DFT results

## Ba3FeUSe6 (space group R-3c)
r2SCAN+rVV10 results
mean energy of the filled uranium 5f states measured from the valence band edge: -0.66 eV
Se 4p PDOS per atom integrated over occupied states: 5.0
mean energy of the filled selenium 4p states measured from the valence band edge: -2.51 eV

## CoSbSe3 (space group Pnma, no. 62)
r2SCAN+rVV10 results
mean energy of the filled selenium 4p states measured from the valence band edge: -3.49 eV

## Ra2Cu2PuSe5 (space group C2/m)
r2SCAN+rVV10 results
mean energy of the filled selenium 4p states measured from the valence band edge: -2.68 eV

## Li2MnSnBr6 (space group R3)
r2SCAN+U+rVV10 results
mean energy of the filled bromine 4p states measured from the valence band edge: -2.44 eV

## Rb2LiNp2S6 (space group C2/m)
r2SCAN+rVV10 results
mean energy of the filled sulfur 3p states measured from the valence band edge: -2.07 eV

## BaLaBr5 (space group C2/c)
r2SCAN+rVV10 results
mean energy of the filled bromine 4p states measured from the valence band edge: -1.71 eV

## potassium gadolinium selenide KGdSe4 (space group P4/nbm, no. 125)
r2SCAN+rVV10 results
mean energy of the filled selenium 4p states measured from the valence band edge: -3.11 eV

## cesium copper hafnium sulfide CsCuHfS3 (space group Cmcm, no. 63)
r²SCAN results
mean energy of the filled sulfur 3p states measured from the valence band edge: -3.43 eV